Calculated properties

crystal, symmetry, functional, result
Ir2CrAl, P4/mmm, r2SCAN meta-GGA, N(E_F) with SOC 0.33 per eV per atom; cohesive energy per atom with spin-orbit coupling (SOC) 5.57 eV atom⁻¹
Mn2CuSn2, Pmma, r2SCAN meta-GGA, N(E_F) with SOC 0.41 per eV per atom
PdAuSn6, C2/m, r2SCAN meta-GGA, N(E_F) with SOC 0.51 per eV per atom
Pt2AgSn, P4/mmm, r2SCAN meta-GGA, N(E_F) with SOC 0.33 per eV per atom
TlAgSbTe3, P2_1/m, r2SCAN+rVV10, N(E_F) with SOC 0.42 per eV per atom
ErAu3, Pmmn, r2SCAN meta-GGA, N(E_F) with SOC 0.33 per eV per atom
HfTaSb, I4/mmm, r2SCAN meta-GGA, N(E_F) with SOC 0.39 per eV per atom
Mg4Pd5Sn6, R3m, r2SCAN meta-GGA, N(E_F) with SOC 0.39 per eV per atom